DFT results

r²SCAN gives bismuth copper oxide (Bi5Cu2O12) in C2/m a unit cell volume of 508.4 Å³ and a number of atoms in the cell of 38.
r²SCAN+rVV10+SOC predicts that TiSiO4 in I41/a has a volume of the unit cell of 211.0 Å³, a number of formula units Z of 4 and a volume per atom of 8.793 Å³.